Formula & Symmetry & Case & Functional & Remark & Magnetization M [μ_B/atom] \\
\hline
MgTi2O4 & I4_1/a & - & r2SCAN+U & - & 0.00 \\
AgZn3 & Pmmn & - & r²SCAN & - & 0.00 \\
Ag2ZnSiO4 & Pc & - & r2SCAN+rVV10 & - & 0.00 \\
Pt2CoGe & Fmmm & - & r²SCAN & - & 0.00 \\
K2Nd2Sb2O & I4/mmm & - & r²SCAN & 4f moments left out & 0.00 \\
NaCaPuBr6 & P-31c & - & r2SCAN+rVV10 & - & 0.56 \\
V2TiReS8 & Pmm2 & Pmm2 order with 57% unlike pairs & r²SCAN & - & 0.10 \\
VMo2Se2Te4 & P3m1 & on the lattice of HfMo2Se2Te4 & HISS & - & 0.12 \\
W2FePt9 & P4/mmm & - & LDA & - & 0.24 \\
BaMgF6 & C2/m & - & r²SCAN & - & 0.25 \\
SrRuFeGe2 & I-4m2 & (100) surface, 6.1 Å film & r²SCAN & - & 0.64 \\
Ru3CoAgAl4 & Fmm2 & +3.6% biaxial strain in the (001) plane, other dimensions held & GGA-PBEsol & - & 0.27 \\